DFT results

Boltzmann equation in the hybrid HSE06, with Sn's mass set to 72.6 run on ilmenite-type calcium stannate, temperature: 300, mass of: Sn, mass: 72.6 finished: proportion of lattice thermal conductivity due to interband phonon tunnelling at room temperature (Boltzmann transport, HSE06, modified mass for one element) = 2.63 %, relative contribution of four-phonon processes to the scattering of heat-carrying modes at room temperature, from the HSE06 Boltzmann transport equation with the atomic mass of one element modified = 3.5 %, phonon mean free path at 50% cumulative lattice thermal conductivity at room temperature (BTE, HSE06, one element's mass changed) = 62.1 nm, a-axis lattice thermal conductivity at room temperature (BTE, HSE06, atomic mass of one element modified) = 13.65 W/mK, κ_L along b at room temperature (BTE, HSE06, one element's mass modified) = 13.65 W/mK, lattice thermal conductivity along the c axis at room temperature (BTE, HSE06) with the atomic mass of one element altered = 9.59 W/mK